DFT results

Y3Si7 (Cmmm)
functional: PET-MAD-S 1.6 (machine-learned potential)
unit cell volume: 379.5 Å³
number of formula units Z: 2

Sn2SrTe3 (P-3m1)
functional: r²SCAN
cell volume (6 atoms): 206.8 Å³
volume per atom: 34.47 Å³

Al2PtNi (P4/mmm)
functional: PET-OMat-S (machine-learned potential)
unit-cell volume: 54.01 Å³
number of atoms in the cell: 4

α-Ti (P63/mmc)
functional: r²SCAN
conventional cell volume (2 atoms): 34.70 Å³
volume per atom: 17.35 Å³

Nb5Fe (P4/mmm)
functional: PBEsol
volume of the unit cell: 97.49 Å³
number of atoms in the cell: 6

UCrO6 (C2/c)
functional: r2SCAN+U
cell volume V: 562.2 Å³
number of formula units Z: 4

MgCu7Y8O20 (P1)
functional: r2SCAN+U
unit cell volume (36 atoms): 471.6 Å³
volume per atom: 13.10 Å³

RbCuC2 (P42/mmc)
functional: PBEsol
conventional cell volume: 194.2 Å³
number of formula units Z: 2

Cd2MnS3 (P63mc)
functional: PBEsol
remark: not the ground state
unit cell volume: 281.5 Å³
number of formula units Z: 2
volume per atom: 23.46 Å³

YSrO4 (C2/m)
functional: PBEsol
unit cell volume: 344.3 Å³
number of formula units Z: 4
volume per atom: 14.34 Å³

Ta2ScLaO8 (I-4)
functional: SevenNet-l3i5 (machine-learned potential)
volume of the unit cell (24 atoms): 307.2 Å³
volume per atom: 12.80 Å³

Ag3Pt (I4/mmm)
functional: PBEsol
volume of the unit cell (8 atoms): 129.0 Å³
volume per atom: 16.13 Å³

TlCuTiTe3 (P21/m)
functional: PBEsol
volume of the unit cell: 312.3 Å³
number of formula units Z: 2

Cd5STe2Se2 (P1)
functional: Stillinger-Weber (force field)
conventional cell volume: 294.4 Å³
number of formula units Z: 1

TaCaO2N (Pmc21)
functional: rVV10
volume of the unit cell: 252.4 Å³
number of atoms in the cell: 20
volume per atom: 12.62 Å³

GaScAc2O6 (R-3)
functional: r²SCAN
cell volume V (hexagonal axes): 392.1 Å³
number of atoms in the cell: 30
volume per atom: 13.07 Å³

Ti2LaKO6 (Pmm2)
functional: PBEsol
unit cell volume: 118.7 Å³
number of formula units Z: 1

InBNP (R3m)
functional: PBEsol
conventional cell volume (hexagonal axes, Z = 3): 164.9 Å³

BaCuZnAs2 (I-4m2)
functional: r²SCAN
cell volume: 218.7 Å³
number of formula units Z: 2
volume per atom: 21.87 Å³

Zr3Nb (Pmm2)
functional: SOGGA
cell volume (4 atoms): 83.03 Å³

Mg2Cd2STe3 (P3m1)
functional: PET-OMAD-S (machine-learned potential)
unit-cell volume: 248.2 Å³
number of atoms in the cell: 8

zinc-blende ZnS (F-43m)
functional: r2SCAN+rVV10
conventional cell volume (8 atoms): 155.0 Å³
volume per atom: 19.37 Å³

Al5Ta (R32)
functional: LDA
unit-cell volume (hexagonal axes, 18 atoms): 282.6 Å³
volume per atom: 15.70 Å³

TiSnSr2O6 (I4/m)
functional: PBE
unit cell volume (20 atoms): 263.0 Å³

Ga2V4CN (P-3m1)
functional: r²SCAN
unit-cell volume (8 atoms): 93.12 Å³

SnSi2Ge3 (Cmc21)
functional: GFN1-xTB (tight binding)
cell volume (24 atoms): 585.6 Å³

Ti2ZrBa3O9 (P4mm)
functional: PBEsol
cell volume V (15 atoms): 199.4 Å³

Cu2BaO4 (P4/mbm)
functional: r2SCAN+U
cell volume V (14 atoms): 222.6 Å³
volume per atom: 15.90 Å³

RhNiSi3Ge (Pm)
functional: PBEsol
unit cell volume: 174.6 Å³
number of atoms in the cell: 12
volume per atom: 14.55 Å³

Sn4GePI (I-4)
functional: r2SCANh
conventional cell volume: 432.5 Å³
number of formula units Z: 2
volume per atom: 30.89 Å³

BaAlGaSn2 (I-4m2)
functional: PBEsol
unit cell volume: 271.4 Å³
number of formula units Z: 2

Cd2Co2Ir2ZrHf (P-4m2)
functional: PBEsol
conventional cell volume: 125.1 Å³
number of formula units Z: 1